Simulation summary

| Crystal | Symmetry | Case | Functional | Average nearest-neighbor distance around Se (CN = 6) [Å] | Average nearest-neighbor distance around Te (CN = 6) [Å] |
|---|---|---|---|---|---|
| Ba3STeSe | P2/c, monoclinic | superlattice with a 2 + 2 repeat | HSE06 hybrid DFT | 3.337 | 3.447 |